- Ag2F5Zn(001) surface (#63), 5.3 Å film: MS-B86bl vacuum work function 6.17 eV
- glassy Al20.2Hf16.5O63.3: r²SCAN+rVV10 (remark: a learned potential made the glass; this method failed its lab check; its conductivities tend to be low) Allen-Feldman thermal conductivity at 300 K 0.917 W/(m·K), thermal diffusivity α at 300 K 0.365 mm²/s
- FeScZr2 (#71): r²SCAN + spin-orbit coupling magnetocrystalline anisotropy coefficient 0.24 MJ/m³, E_MAE 0.12 meV per magnetic atom
- CaO10Si3Y2 (#2): r²SCAN energy above hull (E_hull) 2 meV atom⁻¹, cohesive energy 6.73 eV/atom, crystal density 3.85 g/cm³
- FeNi3Cu (P21/m): r²SCAN + spin-orbit coupling magnetocrystalline anisotropy coefficient 0.13 MJ/m³, E_MAE 0.011 meV per magnetic atom, anisotropy field B_a 0.32 T, magnetic hardness parameter κ 0.40, upper limit of the energy product 173 kJ/m³, spin-only magnetisation 1.00 T
- rhombohedral perovskite AlLaO3, +2.4% biaxial strain in the (10-10) plane: PBEsol strain energy E_s 11.88 meV atom⁻¹, average of the two in-plane principal stresses (tension taken as positive) 8.212 GPa
- Ge0.5Sn0.5Se (#62), configurationally random alloy: HSE06 calculated energy gap including spin-orbit interaction 1.22 eV, calculated direct band gap 1.52 eV, calculated E_g bowing factor 0.20 eV
- Sr2PtGa3 (P-6m2): r²SCAN electronic density of states N(E_F) with SO coupling 0.61 per eV per atom
- CoSn3 (#64): r²SCAN shortest Co–Sn bond length 2.70 Å
- Au: r²SCAN elastic shear modulus 19 GPa, elastic modulus (E) 53 GPa [measured: shear modulus = 27 GPa (polycrystal, pure, annealed), Young's modulus = 81 GPa (fcc)]
- H2NpO6Sc (#2): r²SCAN shifted to the HSE06 gap static index of refraction (electronic only) 2.04, ε_∞ 4.16, optical constant n at 589 nm 2.11, static electronic birefringence 0.315, 589 nm birefringence 0.345, Abbe number V_d 20
- HfO7Rb2Si2 (#11): HSE06 calculated bandgap 6.51 eV